orthorhombic Al2SeO6 (No. 58) by r2SCAN → electron Frohlich coupling 1.85, electron polaron binding 181 meV, electron polaron mass 1.0 m_e, hole Frohlich coupling 3.05, hole polaron binding 304 meV, hole polaron mass 3.8 m_e
TlPb2Cl5 (P21/c) by r2SCAN+rVV10 and r2SCAN → electron Frohlich coupling 4.52, electron polaron binding 110 meV, hole Frohlich coupling 4.18, hole polaron binding 102 meV, hole polaron mass 2.8 m_e, mean longitudinal polar phonon 23 meV
Tb(HCO2)3 (R3m) by r2SCAN → electron Frohlich coupling 3.84, electron polaron binding 205 meV, electron polaron mass 3.1 m_e, hole Frohlich coupling 7.04, mean longitudinal polar phonon 51 meV
monoclinic Bi2(SeO3)2(SeO4) (No. 15) by r2SCAN → electron Frohlich coupling 4.70, electron polaron binding 219 meV, mean longitudinal polar phonon 42 meV
tetragonal LiBeAs (No. 129) by r2SCAN → electron Frohlich coupling 0.626, electron polaron binding 29 meV, electron polaron mass 0.37 m_e, hole Frohlich coupling 0.679, hole polaron binding 32 meV, hole polaron mass 0.38 m_e
monoclinic Se2O2F2 (No. 5) by r2SCAN+rVV10 and r2SCAN → electron Frohlich coupling 3.65, electron polaron binding 155 meV, hole Frohlich coupling 2.75, hole polaron binding 118 meV, hole polaron mass 1.7 m_e, mean longitudinal polar phonon 42 meV
hexagonal YGaO3 (P63cm) by r2SCAN → electron Frohlich coupling 1.53, electron polaron binding 115 meV, electron polaron mass 0.54 m_e, mean longitudinal polar phonon 74 meV
monoclinic Mg3PtO2(BO3)2 (No. 12) by r2SCAN → electron Frohlich coupling 5.99, mean longitudinal polar phonon 77 meV
Co2Si-type Sr2Ge by r2SCAN → electron Frohlich coupling 0.584, electron polaron binding 10 meV, electron polaron mass 0.29 m_e, hole Frohlich coupling 0.764, hole polaron binding 13 meV, hole polaron mass 0.44 m_e
Hg2CdO2(SeO4) (P-1) by r2SCAN → electron Frohlich coupling 2.09, electron polaron binding 70 meV, electron polaron mass 0.61 m_e, hole Frohlich coupling 5.25, hole polaron binding 185 meV, mean longitudinal polar phonon 33 meV
tetragonal Ga4SnSb2Se (No. 121) by r2SCAN+rVV10 and r2SCAN → electron Frohlich coupling 0.039, electron polaron binding 0.94 meV, electron polaron mass 0.030 m_e, hole Frohlich coupling 0.099, hole polaron binding 2.4 meV, mean longitudinal polar phonon 24 meV
monoclinic C3H12Li2N6O7S (No. 15) by r2SCAN+rVV10 and r2SCAN → electron Frohlich coupling 4.88, electron polaron binding 306 meV, mean longitudinal polar phonon 59 meV
tetragonal LaYCu2O2Se2 (No. 99) by r2SCAN → electron Frohlich coupling 1.04, electron polaron binding 38 meV, electron polaron mass 0.38 m_e, hole Frohlich coupling 1.82, hole polaron binding 67 meV, hole polaron mass 1.2 m_e
tetragonal CuZn2AlSe4 (No. 121) by r2SCAN → electron Frohlich coupling 0.319, electron polaron binding 10 meV, electron polaron mass 0.15 m_e, hole Frohlich coupling 0.726, hole polaron binding 24 meV, mean longitudinal polar phonon 33 meV
rhombohedral AuAlS2 (No. 166) by r2SCAN → electron Frohlich coupling 0.380, electron polaron binding 20 meV, electron polaron mass 0.35 m_e, hole Frohlich coupling 0.565, hole polaron binding 29 meV, hole polaron mass 0.71 m_e
monoclinic NdS2 (No. 14) by r2SCAN → electron Frohlich coupling 0.918, electron polaron binding 29 meV, electron polaron mass 0.45 m_e, hole Frohlich coupling 1.23, hole polaron binding 39 meV, hole polaron mass 0.68 m_e
claudetite I (As2O3) by r2SCAN+rVV10 and r2SCAN → electron Frohlich coupling 1.79, electron polaron binding 123 meV, electron polaron mass 1.2 m_e, hole Frohlich coupling 3.35, hole polaron binding 227 meV, mean longitudinal polar phonon 66 meV
tetragonal CaLaAlO4 (No. 107) by r2SCAN → electron Frohlich coupling 2.40, electron polaron binding 171 meV, electron polaron mass 1.1 m_e, hole Frohlich coupling 3.97, hole polaron binding 295 meV, mean longitudinal polar phonon 69 meV
CaGeO3 perovskite (No. 62) by r2SCAN → electron Frohlich coupling 1.80, electron polaron binding 144 meV, electron polaron mass 0.71 m_e, hole Frohlich coupling 3.73, hole polaron binding 308 meV, hole polaron mass 5.1 m_e
triclinic AgCu3In4Te8 (No. 1) by r2SCAN+rVV10 and r2SCAN → electron Frohlich coupling 0.087, electron polaron binding 1.8 meV, electron polaron mass 0.053 m_e, hole Frohlich coupling 0.253, hole polaron binding 5.1 meV, hole polaron mass 0.46 m_e
RbB5O6(OH)4·2H2O (Aea2) by r2SCAN+rVV10 and r2SCAN → electron Frohlich coupling 3.46, electron polaron binding 189 meV, electron polaron mass 1.3 m_e, hole Frohlich coupling 14.4, mean longitudinal polar phonon 52 meV
Sr3BiP (Pnma) by r2SCAN+rVV10 and r2SCAN → electron Frohlich coupling 0.802, electron polaron binding 14 meV, electron polaron mass 0.17 m_e, hole Frohlich coupling 1.52, hole polaron binding 27 meV, hole polaron mass 0.70 m_e
Ta9VO25 (I-4) by r2SCAN → electron Frohlich coupling 5.61, mean longitudinal polar phonon 71 meV
hexagonal LuInO3 (No. 185) by r2SCAN → electron Frohlich coupling 1.45, electron polaron binding 93 meV, electron polaron mass 0.46 m_e, hole Frohlich coupling 4.67, hole polaron binding 314 meV, mean longitudinal polar phonon 63 meV
tetragonal Al2WO6 (No. 136) by r2SCAN → electron Frohlich coupling 2.23, electron polaron binding 217 meV, electron polaron mass 1.7 m_e, hole Frohlich coupling 2.69, hole polaron binding 265 meV, hole polaron mass 2.9 m_e
LiClO4·3H2O (P63mc) by r2SCAN+rVV10 and r2SCAN → electron Frohlich coupling 3.07, electron polaron binding 217 meV, electron polaron mass 1.1 m_e, hole Frohlich coupling 16.2, mean longitudinal polar phonon 68 meV
Ba2CuO2Br (R-3m) by r2SCAN+rVV10 and r2SCAN → electron Frohlich coupling 3.30, electron polaron binding 106 meV, electron polaron mass 2.1 m_e, mean longitudinal polar phonon 31 meV
monoclinic AsOF (No. 9) by r2SCAN+rVV10 and r2SCAN → electron Frohlich coupling 2.36, electron polaron binding 148 meV, electron polaron mass 1.6 m_e, hole Frohlich coupling 3.72, hole polaron binding 225 meV, mean longitudinal polar phonon 60 meV
trigonal CaPdF6 (No. 163) by r2SCAN → electron Frohlich coupling 8.42, hole Frohlich coupling 8.58, mean longitudinal polar phonon 50 meV
tetragonal Zn3BeSe4 (No. 121) by r2SCAN → electron Frohlich coupling 0.416, electron polaron binding 15 meV, electron polaron mass 0.17 m_e, hole Frohlich coupling 0.813, hole polaron binding 29 meV, mean longitudinal polar phonon 35 meV
Tb2O2Te (I4/mmm) by r2SCAN → electron Frohlich coupling 4.24, electron polaron binding 150 meV, electron polaron mass 9.3 m_e, hole Frohlich coupling 2.05, hole polaron binding 69 meV, hole polaron mass 0.87 m_e
triclinic Be2(BO3)(OH)·H2O (No. 1) by r2SCAN+rVV10 and r2SCAN → electron Frohlich coupling 1.85, electron polaron binding 215 meV, electron polaron mass 0.77 m_e, hole Frohlich coupling 5.36, mean longitudinal polar phonon 113 meV